First-principles data

| Compound | Symmetry | Functional | Volume of the unit cell [Å³] | Number of atoms in the cell | Volume per atom [Å³] |
|---|---|---|---|---|---|
| zinc metatitanate (ZnTiO3) | Ima2 | DFT-r2SCAN | 884.0 | 80 | 11.05 |